| formula | space group | theory | volume of the unit cell (Z = 2) [Å³] |
|---|---|---|---|
| InGa2PAs2 | Cm | DFT (r2SCAN) | 284.0 |